GaAl3N4 (space group Pm) was studied in PBEsol, with HSE06's band energies, where its size of the Seebeck coefficient with 10¹⁸ electrons per cm³, by that model equals 300 μV/K and its electrons' density-of-states mass on HSE06's bands equals 0.29 mₑ.